Crystal & Space group & Functional & Remark & Result \\
\hline
hexagonal ScHS & P-6m2, hexagonal & r2SCAN meta-GGA & - & magnetic moment per formula unit 0.00 μB \\
tetragonal AlZn2SbN4 & I-4, tetragonal & r2SCAN meta-GGA & - & net moment per formula unit 0.00 μB \\
Y4CS3 & I4/mmm & r2SCAN meta-GGA & - & total spin moment per formula unit 0.00 μB \\
monoclinic Sr2H2S3O12 & C2/c, monoclinic & r2SCAN+rVV10 & - & magnetic moment 0.00 μB per formula unit \\
NaCaBiCl6 & P312 & r2SCAN+rVV10 & - & net magnetic moment per formula unit 0.00 μB \\
hexagonal Sn2ZnNiU2 & P-6m2, hexagonal & r2SCAN meta-GGA & another spin order may be lower & magnetic moment 6.27 μB per formula unit \\
monoclinic PuTl2Se3 & P21/m, monoclinic & r2SCAN+rVV10 & - & total spin moment 0.00 μB/formula unit \\
cubic Ag32VSc31 & Im-3m, cubic & r2SCAN meta-GGA & - & net magnetic moment 3.30 μB/formula unit \\
rhombohedral AlCo & R-3m, rhombohedral & DFT (PBE) & another spin order may be lower & net moment 1.34 μB/formula unit \\
TiTaFe4 & P-3m1 & r2SCAN meta-GGA & - & total magnetic moment per formula unit 7.7 μB \\
orthorhombic Ag2RuSc3 & Cmmm, orthorhombic & r2SCAN meta-GGA & - & total magnetic moment per formula unit 0.00 μB \\
UB2 & P6/mmm & optB88-vdW & - & net magnetic moment 0.00 μB per formula unit \\
ThPtAu & P-6m2 & r2SCAN+rVV10 & - & magnetic moment 0.00 μB per formula unit \\
orthorhombic GaCsSCl2 & Immm, orthorhombic & r2SCAN meta-GGA & - & magnetic moment 0.00 μB per formula unit \\
YCuSnS3 & Cmcm & r2SCAN meta-GGA & - & magnetic moment 0.00 μB/formula unit \\
Fe2As & P4/nmm & DFT (PBE) & in its own antiferromagnetic order & net magnetic moment 0.00 μB/formula unit \\